Calculated properties

r2SCAN with HSE06 band edges run on InAlN2 (Pmc21, orthorhombic), vacant indium site, Δμ from equilibrium with the host's decomposition products finished: charge-state +3 formation energy (EF at the VB maximum) = 3.89 eV, charge-state +2 formation energy (EF at the VB maximum) = 4.75 eV, charge-state 0 formation energy (EF at the VB maximum) = 5.99 eV, charge-state -1 formation energy (EF at the VB maximum) = 7.43 eV, charge-state -2 formation energy (EF at the VB maximum) = 9.33 eV, charge-state -3 formation energy (EF at the VB maximum) = 11.85 eV
r²SCAN run on Ag2AlSbS4 (P1) (remark: signs depend on the cell's orientation) finished: SHG coefficient d14 = 31.7 pm/V, SHG coefficient d11 = 30.6 pm/V, SHG coefficient d12 = 17.6 pm/V, SHG coefficient d16 = -9.61 pm/V, SHG coefficient d32 = 7.32 pm/V, SHG coefficient d22 = -6.97 pm/V
r2SCAN+rVV10 run on MnTiTe3 (R-3) finished: elastic modulus c15 = 1.7 GPa
r²SCAN run on chondrodite (Mg5Si2O8F2) finished: elastic modulus c11 = 211 GPa, elastic modulus c12 = 71.8 GPa, elastic modulus c13 = 75.7 GPa, elastic modulus c22 = 288 GPa, elastic modulus c23 = 69.0 GPa, elastic modulus c33 = 206 GPa
r²SCAN run on YFeAl (Imma) finished: fractional change in magnetic moment per fractional change in volume = 0.85, inverse volume compressibility = 81.7 GPa
DFT-LDA run on (11-20)-oriented CdZn3Se2Te2 surface (P3m1, trigonal), 6.3 Å thick finished: CBM depth below vacuum = 3.9 eV
r2SCAN+rVV10 run on Sn6PTe3Se2 (C2/m) finished: optical reflectivity R at 450 nm = 68 %, optical reflectivity R at 550 nm = 71 %, optical reflectivity R at 633 nm = 72 %, optical reflectivity R at 650 nm = 72 %
hybrid HSE06, Reuss's bound at 300 K run on TiVO3 (R-3, rhombohedral) finished: HSE06 bulk modulus (Reuss average) at 300 K = 177.8 GPa